formula; space group; functional; remark; result
K2PdS2; Immm; r2SCAN+D3(BJ); -; cell volume V (Z = 2) 235.2 Å³
IrSbTe4; P-1; r2SCAN+rVV10; -; unit cell volume (12 atoms) 346.9 Å³
zinc-blende GaAs; F-43m; GGA-PBEsol; -; "unit cell volume 184.3 Å³; number of atoms in the cell 8; volume per atom 23.03 Å³"
Au3PS4; Pmn21; OFR2; doubtful: it relaxed to a cell whose proportions differ from the given one's by over 8%; "volume of the conventional unit cell 362.0 Å³; number of atoms in the cell 16; volume per atom 22.63 Å³"
Zr4GeC2As; P-6m2; HSE06 hybrid DFT; -; unit-cell volume (Z = 1) 130.5 Å³
Rb2TeCl4I2; I4/m; PET-MAD-S 1.6 (machine-learned potential); -; "unit cell volume 651.4 Å³; number of atoms in the cell 18"
anatase TiO2; I41/amd; r2SCAN meta-GGA; -; volume of the unit cell (12 atoms) 137.5 Å³
cementite-type Pd3Si; -; r2SCAN-L; -; "cell volume V 237.4 Å³; number of atoms in the cell 16"
PdTeO3; P21/m; r2SCAN+rVV10; -; unit cell volume (Z = 2) 150.7 Å³
Fe3Co; Pmma; r2SCAN meta-GGA; -; "volume of the unit cell 91.76 Å³; number of formula units Z 2"
LaRuGeO; P4/nmm; r2SCAN+rVV10; -; unit cell volume (8 atoms) 146.8 Å³
Mo3Ge2Si4; C2/m; GGA-PBE; -; "cell volume V 254.8 Å³; number of formula units Z 2"
MgZn3In4As4Se4; R3m; HSE06 hybrid DFT; -; "cell volume (hexagonal axes) 1268 Å³; number of formula units Z 3"
Hf2Cu2Ga; P4/mbm; r2SCAN meta-GGA; -; cell volume (Z = 2) 163.9 Å³
PtIn2; Fm-3m; PET-OMat-S (machine-learned potential); -; "volume of the conventional unit cell (12 atoms) 270.5 Å³; volume per atom 22.54 Å³"
Sc2AlN3; P2/m; PET-OMAD-S (machine-learned potential); -; volume of the unit cell (12 atoms) 123.6 Å³
ZnAl2Te4; P-42m; LAK; -; volume of the conventional unit cell (Z = 1) 226.1 Å³
Ga4AlSb5; R3m; PET-OMAD-S+D3(BJ) (machine-learned potential); -; "unit cell volume (hexagonal axes) 829.1 Å³; number of atoms in the cell 30"
Be2B2O5; Ccc2; r2SCAN meta-GGA; -; "volume of the conventional unit cell 269.6 Å³; number of formula units Z 4"
Cr2Ni2C; R-3m; vdW-DF2; -; unit cell volume (hexagonal axes, 15 atoms) 166.2 Å³
Ca2MgHg3O6; C2/m; r2SCAN meta-GGA; -; "unit cell volume 380.2 Å³; number of formula units Z 2"
RbZn4As3; P-6m2; r2SCAN+rVV10; -; cell volume (8 atoms) 178.9 Å³
SrCu4Ga4; I4/m; PET-OMat-S (machine-learned potential); -; cell volume (Z = 2) 327.6 Å³
tetragonal spinel MgMn2O4; -; PBE+U; -; cell volume V (Z = 4) 318.9 Å³